Calculated properties

hexagonal IrPb (P6/mmm) by r2SCAN => volume of the unit cell 128.8 Å³, number of formula units Z 3, volume per atom 21.47 Å³
trigonal LaLuCu2O4 (P-3m1) by PBEsol => volume of the unit cell 128.8 Å³, number of formula units Z 1
KAgPtF6 (P312) by OFR2 => volume of the unit cell (9 atoms) 153.5 Å³
tetragonal BaSrO2 (P4/mmm) by r2SCAN => volume of the unit cell 77.51 Å³, number of formula units Z 1